Calculated properties

LiAgSc2Te4 (I-4) | M11-L (remark: doubtful) | direction-averaged hole mass mh (harmonic mean) 2.934 m_0
CsBrF6 (caesium hexafluorobromate) (R-3m) | rSCAN (remark: doubtful) | direction-averaged hole mass mh (harmonic mean) 7.103 m_0
C7H8P4Te (P21) | r2SCAN+D4 | direction-averaged hole mass mh (harmonic mean) 0.705 m_0
HgSiF6 (R-3) | vdW-DF2 (remark: doubtful) | direction-averaged hole mass mh (harmonic mean) 2.686 m_0